{"compound": "BaAgBiSe3", "space_group": "P2_1/m, monoclinic", "method": "r2SCAN+SOC", "valence-band spin splitting [meV]": 0.00, "valence-band linear Rashba/Dresselhaus spin-splitting coefficient [eV Å]": 0.00, "SOC-induced conduction-band spin splitting [meV]": 0.00, "SOC-induced spin-splitting parameter α (conduction band) [eV Å]": 0.00}